First-principles data

Within MACE-MPA-0 (machine-learned potential), Pt3PdCoNiSi6 (space group Pm, #6) is found to have a formation energy per atom of -0.5 eV/atom.

Sc6Si2SbSe3 (space group C2/m, #12) was studied in r2SCAN, where its formation energy per atom equals -1.4 eV/atom.

Sm4Pd10In21 (space group C2/m, #12) was studied in r2SCAN, where its formation energy per atom equals -0.6 eV/atom.

Within HSE06, CaMoO4 (space group C2/m, #12) is found to have a formation energy per atom of -2.5 eV/atom. Measurements on CaMoO4 (powellite, tetragonal, I41/a) find a formation enthalpy of -2.6705 eV/atom (298 K).

Within r²SCAN+rVV10, Ba2AuP (space group I4_1/amd, #141) is found to have a formation energy per atom of -1.0 eV/atom.

Within r2SCAN, Sc4CoRh (space group C2/c) is found to have a formation energy per atom of -0.4 eV/atom.

Na3Ac2PuTe6 (space group C2/m) was studied in r²SCAN+rVV10, where its formation energy per atom equals -1.6 eV/atom.

Ba2MgUSe5 (space group Cmc21) was studied in r²SCAN+rVV10, where its formation energy per atom equals -1.9 eV/atom.

InAl3As2P2 (space group P3m1) was studied in HSE06, where its formation energy per atom equals -0.6 eV/atom.

Within r2SCAN, LaNi (space group P6_3/mmc, #194) is found to have a formation energy per atom of -0.2 eV/atom. As measured, LaNi (CrB type, Cmcm) has a formation enthalpy of -49.6 kJ/mol.

Within r2SCAN, Hf5Al2C3 (space group R-3m, #166) is found to have a formation energy per atom of -0.8 eV/atom.

Within HSE06, BaMgF2 (space group R-3m, #166) (remark: doubtful: it includes the strain energy of another functional's geometry) is found to have a formation energy per atom of -2.8 eV/atom.